## ThB12 (thorium boride) [Fm-3m, no. 225]
r2SCAN results
shear modulus μ: 221 GPa
elastic modulus: 504 GPa

## MAX-phase GaTi2C
r2SCAN results
shear modulus μ: 119 GPa
elastic modulus: 283 GPa
Poisson ratio: 0.19
ρ: 5.41 g/cm3
bulk modulus (K): 151 GPa
universal anisotropy index A^U: 0.03